First-principles data

Formula, Space group, Method, Remark, Total spin moment [μB/formula unit]
Fe3Rh2Ga3, R3m, r2SCAN, the magnetic order is undecided, 0.00
BaThCuZnSi2, P3m1, PBEsol, -, 0.00
tetragonal Ga₈In₂Co₉, "P4/mmm, tetragonal", r2SCAN, -, 0.30
monoclinic TeS₄O₁₄, "P2₁/c, monoclinic", r2SCAN, -, 0.00
Zn2Pd3O8, C2/m, r²SCAN+U, -, 0.00
orthorhombic BeFe₂B₂, "Cmmm, orthorhombic", r2SCAN, -, 0.00
orthorhombic WFrCl₇, "P2₁2₁2₁, orthorhombic", r2SCAN, -, 0.00
hexagonal Ba₃C, "P6₃/mcm, hexagonal", r²SCAN+D3, -, 0.00
double perovskite WMnBa₂O₆, -, PBE+U, -, 0.00
tetragonal Cu₂BaO₄, "I4₁/a, tetragonal", r2SCAN, -, 0.00
Sr2RhO4, I41/acd, r2SCAN, -, 1.00
tetragonal CdTl₂F₄, "I4/mmm, tetragonal", HSEsol, -, 0.00
orthorhombic AlTi₂, "Pnma, orthorhombic", r2SCAN, -, 0.00
MnRh2O4, Fd-3m, r2SCAN, not the ground state, 5.00
monoclinic VFeO₃, "C2/m, monoclinic", r²SCAN+rVV10, -, 3.0
BaLaSn, I4/mmm, PBEsol, -, 0.00
trigonal VHfSe₄, "P-3m1, trigonal", r²SCAN+rVV10, another spin order may be lower, 1.08
BaNi, R-3m, r²SCAN+rVV10, -, 0.00
orthorhombic RuSi, "Cmcm, orthorhombic", r²SCAN+rVV10, -, 0.00
triclinic Ni₆O₇, "P-1, triclinic", r2SCAN, the magnetic order is undecided, 0.00
cubic perovskite NbSrO₃, "Pm-3m, cubic", r2SCAN, -, 0.00
monoclinic AlZn₂Si₂N₅, "P2₁, monoclinic", PBE, -, 0.00
monoclinic FeP₂S₂, "P2₁/c, monoclinic", r2SCAN, -, 0.00
monoclinic MnPS₃, "C2/m, monoclinic", HSE06, -, 0.00